{"compound": "C18H19Br2FeN6O3S2", "space_group": "Cc", "method": "hybrid DFT (HSE06)", "magnetic moment [μB/atom]": 0.1}
{"compound": "lithium thallium zinc fluoride (LiTlZnF4)", "space_group": "P21/m", "method": "DFT (r2SCAN)", "hole mass (along b) [m_e]": 1.1, "hole mass (along [101]) [m_e]": 3.7, "hole mass (at 24° from [10−1]) [m_e]": 30}
{"compound": "Ca3Zn2Ga intermetallic", "space_group": "P4/mmm", "method": "DFT (r2SCAN)", "wavelength (dip in reflectance) [nm]": 600, "reflectance (dip in reflectance) [%]": 53}
{"compound": "MnPt3Ga2 intermetallic", "space_group": "C2/m", "method": "DFT (r2SCAN)", "volume [Å³/atom]": 15}
{"compound": "Y2Pd3ZnAl4 intermetallic", "space_group": "P-4m2", "method": "DFT (r2SCAN)", "electrons per atom (filled shells, Al 3p)": 2.4, "band centre from the Fermi level (filled shells, Al 3p) [eV]": -2.80}
{"compound": "Sc3YSe3S3", "space_group": "R3", "method": "DFT (r2SCAN)", "electron effective mass [m_e]": 1.19}
{"compound": "potassium gold chloride (K2AuCl4)", "space_group": "P4/mmm", "method": "r2SCAN+SOC", "volume [Å³/atom]": 30}
{"compound": "titanium niobium germanide (TiNb2Ge)", "space_group": "Cmcm", "method": "DFT (r2SCAN)", "resistivity times mean free path along worst axis [×10⁻¹⁶ Ω m²]": 25.6}
{"compound": "manganese tin chloride (Mn3SnCl8)", "space_group": "R-3m", "method": "r2SCAN+U+rVV10", "electron effective mass [m_e]": 3.50}
{"compound": "grumiplucite (Bi2HgS4)", "method": "r2SCAN+rVV10", "electron density of states mass [m_e]": 0.30, "effective density of conduction states at 300 K [per cm³]": 4.1e+18, "distance to the next conduction band [eV]": 0.53, "hole mass [m_e]": 0.60, "hole density of states mass [m_e]": 0.73, "effective density of valence states at 300 K [per cm³]": 1.6e+19}
{"compound": "MnPd4Zn", "space_group": "C2/m", "method": "DFT (r2SCAN)", "nearest neighbours (Pd–Zn) [Å]": 2.60, "nearest neighbours (Mn–Pd) [Å]": 2.63}
{"compound": "Ag3Al intermetallic", "space_group": "Imm2", "method": "DFT (r2SCAN)", "mean interband ε2 from 800 to 2500 nm": 23}
{"compound": "NiCu3 intermetallic", "space_group": "P-6m2", "method": "DFT (r2SCAN)", "mean spins with what they induce (Ni) [μB]": 0.29}
{"compound": "rubidium iron oxide (RbFeO2)", "space_group": "P42/ncm", "method": "r2SCAN+U", "calculated band gap [eV]": 3.1}
{"compound": "zinc beryllium selenide (ZnBe3Se4)", "space_group": "P3m1", "method": "r2SCAN+rVV10", "volume [Å³/atom]": 18}
{"compound": "potassium hafnium vanadium oxide (KHf2V3O12)", "space_group": "R-3c", "method": "hybrid DFT (HSE06)", "calculated band gap [eV]": 4.5}